Formula  Symmetry  Theory  Remark  Result
tetragonal Ra$_3$Sn$_2$O$_5$S$_2$  I4/mmm, no. 139  r2SCAN+rVV10  -  volume of the conventional unit cell (Z = 2) 450.5 Å³; volume per atom 18.77 Å³
Pb5S2SeTe2  I4mm  MACE-MPA-0 (machine-learned potential)  -  volume of the conventional unit cell 634.6 Å³; number of formula units Z 2
Na3PS4  I-43m  PBEsol  -  volume of the conventional unit cell (Z = 2) 331.0 Å³
cubic In$_3$Sn  Pm-3m, no. 221  PET-OMat-S (machine-learned potential)  -  volume of the conventional unit cell (4 atoms) 110.6 Å³
hexagonal SrCdSbH  P6$_3$mc, no. 186  r2SCAN  -  volume of the conventional unit cell 197.7 Å³; number of atoms in the cell 8
triclinic Bi$_8$MoSb$_3$S$_{16}$Br$_4$  P-1, no. 2  r2SCAN+rVV10  -  volume of the conventional unit cell (32 atoms) 775.0 Å³; volume per atom 24.22 Å³
LuYAl2O6  R32, No. 155  SevenNet-l3i5 (machine-learned potential)  -  volume of the conventional unit cell (hexagonal axes, 30 atoms) 306.9 Å³
CsH2PO4  Fdd2  MACE-MPA-0 (machine-learned potential)  -  volume of the conventional unit cell 1003 Å³; number of atoms in the cell 64
MgCdZn3SSe4  Cm  PBEsol  -  volume of the conventional unit cell 469.7 Å³; number of atoms in the cell 20
tetragonal Pb$_3$MgSe$_2$S$_2$  I4/mmm, no. 139  r2SCAN+rVV10  -  volume of the conventional unit cell (Z = 2) 411.7 Å³
NiIn3  P4/mmm  PBE  -  volume of the conventional unit cell (4 atoms) 86.12 Å³
KScO2  P63/mmc  LDA  -  volume of the conventional unit cell 103.2 Å³; number of atoms in the cell 8; volume per atom 12.90 Å³
orthorhombic Al$_2$S$_3$ (aluminum sulfide)  Imm2, no. 44  r2SCAN  -  volume of the conventional unit cell (Z = 2) 218.2 Å³; volume per atom 21.82 Å³
hcp Ag  P63/mmc  PBEsol+D3(BJ)  -  volume of the conventional unit cell 31.82 Å³; number of atoms in the cell 2
tetragonal Co$_3$NiGa$_4$Ge$_4$  I-42m, no. 121  PET-OMat-S (machine-learned potential)  not the ground state  volume of the conventional unit cell 351.8 Å³; number of atoms in the cell 24; volume per atom 14.66 Å³
cassiterite (tin dioxide)  -  PBEsol  -  volume of the conventional unit cell 73.13 Å³; number of formula units Z 2
monoclinic MgSiO$_3$ (magnesium metasilicate)  C2/m, no. 12  r2SCAN  -  volume of the conventional unit cell (Z = 4) 181.8 Å³; volume per atom 9.090 Å³
trigonal Ca$_3$Se$_2$Te  P-3m1, no. 164  r2SCAN  -  volume of the conventional unit cell (Z = 1) 169.6 Å³; volume per atom 28.26 Å³
triclinic CuAgCdSnSTe$_3$  P1, no. 1  PET-OMat-S (machine-learned potential)  -  volume of the conventional unit cell 241.8 Å³; number of atoms in the cell 8; volume per atom 30.22 Å³
tetragonal Sr$_2$ScAg$_3$Sb$_4$  P-4m2, no. 115  r2SCAN+rVV10  -  volume of the conventional unit cell 266.6 Å³; number of formula units Z 1
monoclinic CrSn$_2$O$_6$  P2$_1$/c, no. 14  r2SCAN+U+rVV10  -  volume of the conventional unit cell 799.9 Å³; number of formula units Z 8
rhombohedral MgCdIn$_4$Se$_8$  R3m, no. 160  r2SCAN  -  volume of the conventional unit cell (hexagonal axes) 1109 Å³; number of atoms in the cell 42
CaCu4Bi2  R-3m  SOGGA  -  volume of the conventional unit cell (hexagonal axes) 394.9 Å³; number of formula units Z 3
monoclinic Cs$_2$Pb$_2$IBr$_5$  Cm, no. 8  PET-OMAD-S (machine-learned potential)  -  volume of the conventional unit cell 769.7 Å³; number of atoms in the cell 20